First-principles data

When Ba₈Sn₂Ge (C2/m) is calculated with r²SCAN, the ω_p is 1.22 eV, the rms electron group velocity at E_F is 2.51 ×10⁵ m/s, the ρλ is 90.8 ×10⁻¹⁶ Ω m², the smallest intraband plasma frequency is 0.79 eV, the max. plasma freq. is 1.57 eV and the best-axis ρλ is 59.0 ×10⁻¹⁶ Ω m². In the lab, Mo (Im-3m) shows a shear modulus of 122 GPa (298 K), a Young's modulus of 317 GPa (polycrystal, as-rolled), a Poisson's ratio of 0.3, a C11 of 463.7 GPa (single crystal, 273 K) and a C12 of 176 GPa (single crystal, 293 K, ultrasonic). When Mo (Im-3m) is calculated with r²SCAN+D3, the G (polycrystalline average) is 132 GPa, the Young's modulus of a randomly oriented polycrystal is 342 GPa, the ν (polycrystalline) is 0.298, the second-order elastic constant C11 is 509 GPa, the second-order elastic constant C12 is 168 GPa and the second-order elastic constant C13 is 168 GPa.